Simulation summary

r²SCAN+rVV10 run on silica(100) [I-42d]/stannite Cu₂CdGeTe₄(110) stack finished: shortest film–substrate distance = 1.86 Å
DFT-r2SCAN run on Mg₅VRh₆ (Cmmm, orthorhombic) finished: elastic stiffness constant C44 = 79.1 GPa, elastic stiffness constant C55 = 78.6 GPa, elastic stiffness constant C66 = 64.4 GPa
DFT-r2SCAN run on Nb₂Au (P4/nmm, tetragonal) finished: reflectivity (450 nm) = 56 %, reflectivity (550 nm) = 56 %, reflectivity (633 nm) = 60 %, reflectivity (650 nm) = 61 %
DFT-r2SCAN run on SrNb2O3(PO4)2 (R-3m) finished: niobium 4d occupation number per atom = 2.5, Nb 4d-band center vs. VBM (occupied states) = -4.29 eV, phosphorus 3p occupation number per atom = 1.0, P 3p-band center vs. VBM (occupied states) = -5.05 eV, oxygen 2p occupation number per atom = 5.0, O 2p-band center vs. VBM (occupied states) = -2.75 eV
DFT-r2SCAN run on Sc₂Ti₄Ga₃N₃ (C2/c, monoclinic) finished: plasma frequency ωp = 2.61 eV, rms band velocity at the Fermi level = 3.06 ×10⁵ m/s, resistivity–mean free path product (ρλ) = 23.5 ×10⁻¹⁶ Ω m², ωp,min = 1.55 eV, ωp,max = 3.20 eV, ρλ product along the best axis = 16.2 ×10⁻¹⁶ Ω m²
HSE06 + SOC run on Hg₂ZnTe₃ (Cc, monoclinic) finished: intrinsic carrier conc. (T = 300 K) = 9.9e+14 cm⁻³, intrinsic carrier conc. (T = 600 K) = 1.2e+17 cm⁻³, intrinsic carrier conc. (T = 900 K) = 8.4e+17 cm⁻³
r²SCAN+DMFT at 600 K with no U on the anions run on Ti₃CN₂ (P-3m1, trigonal), double counting: following, bands: r2scan, kelvin: 600, wavelength: 5000 finished: Eg from paramagnetic DMFT optics = 0.0 eV, DMFT reflectance at 5000 nm = 97 %, α_DMFT(λ = 5000 nm) = 62.3 per μm, DMFT optical spectral weight below 0.5 eV relative to band theory = 92 %, DMFT solar absorptance of a flat surface = 41.9 %, T_vis of a 10 nm metal film from DMFT = 59 %
DFT-HSE06 run on Ag₂FeI₄ (I-42m, tetragonal) finished: calculated VBM–CBM gap = 2.86 eV
DFT-r2SCAN run on Mg₅Pd₆As (Cmmm, orthorhombic) finished: reflectivity (450 nm) = 47 %, reflectivity (550 nm) = 56 %, reflectivity (633 nm) = 62 %, reflectivity (650 nm) = 64 %
DFT-r2SCAN run on Hf₂NbGe (P4/mmm, tetragonal) finished: elastic stiffness constant C11 = 181 GPa, elastic stiffness constant C12 = 133 GPa, elastic stiffness constant C13 = 91.4 GPa, elastic stiffness constant C33 = 222 GPa, elastic stiffness constant C44 = 72.2 GPa, elastic stiffness constant C66 = 46.5 GPa
DFT-r2SCAN run on calcium stannate (I4/mcm, tetragonal) finished: energy spacing of the two uppermost valence bands = 0.00 eV
r²SCAN+rVV10 run on (NH₄)₂SnP₄O₁₃ (P-1, triclinic) finished: effective mass of holes at 12° to the b-axis = 20 m_e
DFT-r2SCAN run on cadmium metasilicate (C2/c, monoclinic) finished: average electron effective mass = 0.39 m_e
r²SCAN+rVV10 run on BaSiP₂ (C2/c, monoclinic) finished: rms vibrational amplitude of barium along a single axis at T = 298 K = 0.117 Å, rms vibrational amplitude of silicon along a single axis at T = 298 K = 0.085 Å, rms vibrational amplitude of phosphorus along a single axis at T = 298 K = 0.101 Å
DFT-r2SCAN run on Sc₃BBi (Cmmm, orthorhombic) finished: modulus of the bismuth nuclear quadrupole coupling e²Qq/h = 39.4 MHz, Bi NQR frequency ν_NQR (highest line) = 6.43 MHz
r²SCAN+rVV10 run on C₁₃H₂₄ClNO (P-1, triclinic) finished: modulus of the nitrogen nuclear quadrupole coupling e²Qq/h = 0.223 MHz, N NQR frequency ν_NQR (highest line) = 0.219 MHz, Vzz at the Cl nucleus = 1.86 ×10²¹ V/m², EFG asymmetry parameter η at the Cl site = 0.50, modulus of the chlorine nuclear quadrupole coupling e²Qq/h = 3.68 MHz, Cl NQR frequency ν_NQR (highest line) = 1.91 MHz
DFT-r2SCAN run on La2PtIn (Cmcm) finished: hyperbolic window width = 0.00 eV, mean imaginary part of the interband dielectric function from 800 to 2500 nm = 38
DFT (LDA) run on ordered Mg₀.₇₅Zn₀.₂₅O (P4/mmm, tetragonal) finished: volume per atom = 9.1 A^3/atom
r²SCAN+rVV10 run on cubic CoGa(110)/cubic indium phosphide (110) stack finished: shortest film–substrate distance = 2.22 Å, interfacial dipole = 0.80 eV
DFT-r2SCAN run on NiPd₂Pt (C2/m, monoclinic) finished: plasma frequency ωp = 5.47 eV, rms band velocity at the Fermi level = 4.24 ×10⁵ m/s, resistivity–mean free path product (ρλ) = 8.86 ×10⁻¹⁶ Ω m², ωp,min = 4.53 eV, ωp,max = 6.48 eV, ρλ product along the best axis = 6.56 ×10⁻¹⁶ Ω m²
DFT-r2SCAN run on MgPd₃B (Cm, monoclinic) finished: resistivity–mean free path product along the worst axis = 28.5 ×10⁻¹⁶ Ω m²
optB88-vdW run on LiPtGa (P63/mmc) finished: volume per atom = 15.0 A^3/atom
DFT-r2SCAN run on MgTaRh2 (P4/mmm) (remark: elastically unstable) finished: elastic stiffness constant C11 = 157 GPa, elastic stiffness constant C12 = 188 GPa, elastic stiffness constant C13 = 116 GPa, elastic stiffness constant C33 = 194 GPa, elastic stiffness constant C44 = 63.9 GPa, elastic stiffness constant C66 = 94.3 GPa
DFT (LDA) run on Rb₂PdSSe (Imm2, orthorhombic) finished: volume per atom = 25.9 A^3/atom
PBEsol+D3 run on ordered In₀.₅Ga₀.₅S₀.₅Te₀.₅ (P-3m1, trigonal) (remark: without LO-TO splitting) finished: highest-frequency Γ mode without LO–TO splitting = 280 cm^-1
DFT-r2SCAN run on Cu₆Au₁₂Ge (R-3, rhombohedral) finished: average volume of copper atoms by Bader partitioning = 11.5 Å^3, average volume of gold atoms by Bader partitioning = 18.1 Å^3, average volume of germanium atoms by Bader partitioning = 14.5 Å^3
r²SCAN+rVV10 run on K₄P₂₁I (Cmcm, orthorhombic) finished: Vzz at the I nucleus = -5.64 ×10²¹ V/m², EFG asymmetry parameter η at the I site = 0.96, modulus of the iodine nuclear quadrupole coupling e²Qq/h = 93.7 MHz, I NQR frequency ν_NQR (highest line) = 25.0 MHz
optB86b-vdW run on ordered Ge₀.₅Si₀.₅HfSb (P-4m2, tetragonal) finished: volume per atom = 20.3 A^3/atom
r²SCAN shifted to the HSE06 gap run on ordered Cs₀.₅K₀.₅ReO₄ (R-3m, rhombohedral) finished: photon energy hν at the 1 per micron onset of direct absorption = 6.05 eV, calculated absorption onset relative to the band gap = 0.10 eV, photon energy hν at the 10 per micron onset of direct absorption = 6.05 eV, direct absorption coefficient at 589 nm = 0.00 per μm, theoretical maximum power conversion efficiency of a 0.5 μm thick solar cell from direct absorption = 0.0 %
DFT-r2SCAN run on Rb₂NpO₂F₄ (C2/m, monoclinic) finished: magnitude of ms(Np) with SOC = 0.74 μB, total spin magnetic moment with spin-orbit coupling = 0.94 μB per formula unit
BEEF-vdW run on Ag₂MoI₄O₁₄ (C2/c, monoclinic) finished: enthalpy of formation = -0.59 eV per atom
DFT-PBEsol run on Ba₄SbI₅ (C2/m, monoclinic), (100)-oriented surface, 10.1 Å thick finished: surface formation energy = 0.10 J m⁻²